First-principles data

- t-BFe₃ [I4̄]: r²SCAN resistivity × MFP, worst axis 17.7 ×10⁻¹⁶ Ω m², spin polarization of the current 75 %
- tetragonal CuHf₂Pt₉ [P4/mmm]: r²SCAN resistivity × MFP, worst axis 17.3 ×10⁻¹⁶ Ω m²
- Ba3Ga3Si2 [Cmcm]: r²SCAN resistivity × MFP, worst axis 124 ×10⁻¹⁶ Ω m²
- monoclinic AuInZn₁₁ [C2/m]: r²SCAN resistivity × MFP, worst axis 12.1 ×10⁻¹⁶ Ω m²
- Mn3NiIr4 [Pmmm]: r²SCAN resistivity × MFP, worst axis 15.2 ×10⁻¹⁶ Ω m², spin polarization of the current -5 %
- triclinic Am₄Cr₃MgO₁₂ [P1̄]: r2SCAN+U resistivity × MFP, worst axis 188 ×10⁻¹⁶ Ω m², spin polarization of the current 100 %
- orthorhombic N₂ScTi₂ [Immm]: r²SCAN resistivity × MFP, worst axis 13.8 ×10⁻¹⁶ Ω m²
- rhombohedral AlNi₁₆Sr₂ [R3m]: r²SCAN resistivity × MFP, worst axis 22.6 ×10⁻¹⁶ Ω m², spin polarization of the current 66 %
- rhombohedral CaF₁₂Rb₂Zn₃ [R3̄m]: r²SCAN resistivity × MFP, worst axis 397 ×10⁻¹⁶ Ω m², spin polarization of the current -100 %
- trigonal Ba₃In₄Sr₂ [P3̄m1]: r²SCAN resistivity × MFP, worst axis 30.4 ×10⁻¹⁶ Ω m²
- V4ZnGeC2 [P-6m2]: r²SCAN resistivity × MFP, worst axis 33.9 ×10⁻¹⁶ Ω m²
- trigonal C₂Se₂TiZr₃ [P3m1]: r²SCAN resistivity × MFP, worst axis 63.0 ×10⁻¹⁶ Ω m²